DFT results

According to r2SCAN+rVV10, Ba<sub>2</sub>ZnBiAs (space group P2<sub>1</sub>/m, #11) (300 K) has a median heat-carrier speed in the most thermally conductive direction of 1.3 km s⁻¹ and a median lifetime of phonons carrying heat along the best-conducting direction of 11 ps. According to r2SCAN meta-GGA, Ti<sub>3</sub>Pt<sub>2</sub>PdZn<sub>2</sub>Al (010) (space group Amm2, #38) (6.4 Å slab) has a computed E<sub>gap</sub> of 0.00 eV. According to r2SCAN meta-GGA, Sr<sub>2</sub>Ag<sub>4</sub>In<sub>3</sub> (space group Cmce, #64) has a mean Sr Bader volume of 20.4 Å3, a mean Ag Bader volume of 25.3 Å3 and a mean In Bader volume of 26.1 Å3. At the r2SCAN meta-GGA level, Y<sub>2</sub>Rh<sub>4</sub>In<sub>3</sub> (space group Cmce, #64) shows a density of states at the Fermi level of 0.45 per eV per atom. According to r2SCAN meta-GGA, ScInSn<sub>2</sub> (space group P4/mmm, #123) has an electric field gradient (EFG) V<sub>zz</sub> at scandium nuclei of 0.32 ×10²¹ V/m², a quadrupole asymmetry parameter for scandium of 0.00, a size of the Sc NMR quadrupolar coupling C<sub>Q</sub> of 1.71 MHz, a max. NQR freq. (Sc) of 0.367 MHz, an electric field gradient (EFG) V<sub>zz</sub> at indium nuclei of -14.1 ×10²¹ V/m² and a quadrupole asymmetry parameter for indium of 0.00. According to r2SCAN+rVV10, C<sub>13</sub>H<sub>12</sub>Cl<sub>2</sub>N<sub>4</sub>OPb (space group P-1, #2) has a computed E<sub>gap</sub> of 2.35 eV. According to r2SCAN+rVV10, RbCrTe<sub>2</sub> (space group R3m, #160) has a computed minimum direct band gap of 1.11 eV and a computed band gap including spin-orbit coupling of 0.28 eV. According to r2SCAN meta-GGA, LaIr3Pt2 (space group P6/mmm) has an elastic stiffness coefficient c<sub>33</sub> of 441.5 GPa, an elastic stiffness coefficient c<sub>44</sub> of 104.7 GPa, a Poisson's ratio (Hill) of 0.313, a longitudinal wave speed c<sub>L</sub> in a polycrystal of 4.587 km s⁻¹, a transverse elastic wave velocity in the polycrystal of 2.395 km s⁻¹ and a Debye characteristic temperature from elastic data of 303.7 K. At the r2SCAN+rVV10 level, C<sub>14</sub>H<sub>17</sub>BrCl<sub>2</sub>N<sub>2</sub>S (space group P-1, #2) shows a cell volume per atom of 10.8 Å3/atom. At the r2SCAN+U level, SrCr(AsO4)2 (space group C2/m) shows a modulus of rigidity (G) of 47.4 GPa, a Young's modulus of 116 GPa, a Poisson's ratio (μ) of 0.22, a ρ<sub>calc</sub> of 4.36 g/cm^3, a hydrostatic bulk modulus of 61.2 GPa and a universal anisotropy index A^U of 0.78. At the r2SCAN+rVV10 level, glassy Hf<sub>0.9</sub>La<sub>0.05</sub>Ta<sub>0.05</sub>O<sub>2</sub> (remark: a learned potential made the glass) shows a vibrational specific heat (harmonic, T = 500 K) of 0.321 J g⁻¹ K⁻¹ and a vibrational specific heat (harmonic, T = 600 K) of 0.331 J g⁻¹ K⁻¹. According to HSE06 hybrid DFT, PuIBrCl (space group Imm2, #44) has a computed E<sub>gap</sub> of 2.70 eV.